Computed values

According to r2SCAN with HSE06 band edges, a praseodymium dopant on a scandium site (PrSc) in hexagonal ScAlCO [P6$_{3}$mc, hexagonal] (growth conditions giving the lowest defect formation energy) has a defect formation energy at mid-gap of 1.14 eV.
According to r2SCAN with HSE06 band edges, F on O's site in LiTaO2 [P63/mmc] (in the growth that favours it most) (remark: further charges may be stable) has a defect formation energy at mid-gap of 2.67 eV.
At the r2SCAN+rVV10 with HSE06 band edges level, an aluminum dopant on a zinc site (AlZn) in rhombohedral CdZnSe$_{2}$ [R3m, rhombohedral] (growth conditions giving the lowest defect formation energy) shows a defect formation energy at mid-gap of -0.32 eV.
According to r2SCAN with HSE06 band edges, a fluorine interstitial (F$_\text{i}$) in tetragonal SrCuTeF [P4/nmm, tetragonal] (growth conditions giving the lowest defect formation energy) has a defect formation energy at mid-gap of 1.62 eV.
At the r2SCAN with HSE06 band edges level, a magnesium dopant on a calcium site (MgCa) in anhydrite II (CaSO$_{4}$) (growth conditions giving the lowest defect formation energy) shows a defect formation energy at mid-gap of 0.73 eV.
At the r2SCAN with HSE06 band edges level, Zn vacancy in Ba2ZnMoO6 [Fm-3m] (in the growth that favours it most) shows a defect formation energy at mid-gap of 1.59 eV.
At the r2SCAN with HSE06 band edges level, a zinc monovacancy (VZn) in orthorhombic Zn$_{2}$SnSiN$_{4}$ [Pmn2$_{1}$, orthorhombic] (equilibrated with the crystal's decomposition phases) shows a defect formation energy at mid-gap of 4.94 eV.
According to r2SCAN+rVV10 with HSE06 band edges, I on Se's site in Sn2P2Se6 [P21/c] (site 4e at 0.1 0.19 0.94, in the growth that favours it most) has a defect formation energy at mid-gap of 1.58 eV.
At the r2SCAN+rVV10 with HSE06 band edges level, a nitrogen dopant on a tellurium site (NTe) in orthorhombic Ag$_{2}$GeTe$_{2}$S [Cmc2$_{1}$, orthorhombic] (growth conditions giving the lowest defect formation energy) shows a defect formation energy at mid-gap of 3.10 eV.
According to r2SCAN with HSE06 band edges, hydrogen at an interstitial site (H$_\text{i}$) in orthorhombic YB$_{3}$O$_{6}$ [Ibam, orthorhombic] (growth conditions giving the lowest defect formation energy) (remark: further charges may be stable) has a defect formation energy at mid-gap of 1.96 eV.
According to r2SCAN with HSE06 band edges, hydrogen at an interstitial site (H$_\text{i}$) in trigonal K$_{2}$TeO$_{3}$ [P$\bar{3}$, trigonal] (growth conditions giving the lowest defect formation energy) has a defect formation energy at mid-gap of 1.01 eV.
According to r2SCAN+rVV10 with HSE06 band edges, aluminum at an interstitial site (Al$_\text{i}$) in 2H-WSe$_{2}$ [P6$_{3}$/mmc, hexagonal] (growth conditions giving the lowest defect formation energy) (remark: further charges may be stable) has a defect formation energy at mid-gap of 3.50 eV.
According to r2SCAN with HSE06 band edges, antisite palladium on the lanthanum sublattice (PdLa) in trigonal LaPdSbO$_{6}$ [P312, trigonal] (equilibrated with the crystal's decomposition phases) has a defect formation energy at mid-gap of 2.56 eV.
At the r2SCAN+rVV10 with HSE06 band edges level, hydrogen at an interstitial site (H$_\text{i}$) in orthorhombic GeP$_{2}$ [Pbam, orthorhombic] (growth conditions giving the lowest defect formation energy) (remark: further charges may be stable) shows a defect formation energy at mid-gap of 1.17 eV.
According to r2SCAN with HSE06 band edges, Cl on O's site in ZnSe2O5 [Pbcn] (site 4c at 0 0.43 0.25, in equilibrium with the phases into which the crystal would decompose) (remark: further charges may be stable) has a defect formation energy at mid-gap of 2.42 eV.
At the r2SCAN with HSE06 band edges level, an oxygen monovacancy (VO) in fergusonite LuTaO$_{4}$ [C2/c, monoclinic] (8f site at (0.25, 0.47, 0.22), most favorable growth conditions for the defect) shows a defect formation energy at mid-gap of 0.09 eV.
At the r2SCAN+rVV10 with HSE06 band edges level, antisite bismuth on the indium sublattice (BiIn) in monoclinic BiIn$_{3}$Te$_{6}$ [P2$_{1}$/m, monoclinic] (Wyckoff position 2e (0.85, 0.25, 0.31), at the chemical potential limit most favorable to the defect) (remark: further charges may be stable) shows a defect formation energy at mid-gap of 0.00 eV.
According to r2SCAN with HSE06 band edges, platinum at an interstitial site (Pt$_\text{i}$) in tetragonal ZrO$_{2}$ [P4$_{2}$/nmc, tetragonal] (growth conditions giving the lowest defect formation energy) (remark: further charges may be stable) has a defect formation energy at mid-gap of 5.70 eV.
At the r2SCAN with HSE06 band edges level, a tellurium dopant on an arsenic site (TeAs) in monoclinic IrSbAs [P2$_{1}$/c, monoclinic] (growth conditions giving the lowest defect formation energy) shows a defect formation energy at mid-gap of 0.72 eV.
According to r2SCAN with HSE06 band edges, interstitial H in TiGeO4 [Cmmm] (in the growth that favours it most) (remark: further charges may be stable) has a defect formation energy at mid-gap of -0.26 eV.
At the r2SCAN with HSE06 band edges level, F on Se's site in pyrite-type MgSe2 [Pa-3] (in the growth that favours it most) (remark: further charges may be stable) shows a defect formation energy at mid-gap of 1.56 eV.
According to r2SCAN+rVV10 with HSE06 band edges, a nitrogen dopant on a selenium site (NSe) in orthorhombic SiSe$_{2}$ (growth conditions giving the lowest defect formation energy) (remark: further charges may be stable) has a defect formation energy at mid-gap of 2.32 eV.
According to r2SCAN with HSE06 band edges, an oxygen monovacancy (VO) in monoclinic Ge$_{2}$SiO$_{6}$ [C2/c, monoclinic] (8f site at (0.25, 0.05, 0.71), most favorable growth conditions for the defect) (remark: further charges may be stable) has a defect formation energy at mid-gap of 0.36 eV.
According to r2SCAN with HSE06 band edges, a germanium dopant on a boron site (GeB) in rhombohedral CoBO$_{3}$ [R$\bar{3}$c, rhombohedral] (equilibrated with the crystal's decomposition phases) has a defect formation energy at mid-gap of 1.98 eV.